DFT results

When RbMnSeCl₆ (space group P1, triclinic) is calculated with r2SCAN+U+rVV10, the fully spin-polarised energy range at the top of the valence band is 0.10 eV and the E_CBM(opposite spin) − E_CBM is 1.77 eV.

We ran r2SCAN+U on Rb2Ni(H2P2O7)2·2H2O (space group P-1) and found that its fully spin-polarised energy range at the top of the valence band is 0.00 eV and its E_CBM(opposite spin) − E_CBM is 0.62 eV.